Calculated properties

V3NiS6 (space group P-1) by r2SCAN (remark: has imaginary modes) => most imaginary phonon frequency -148 cm-1, highest phonon frequency 391 cm-1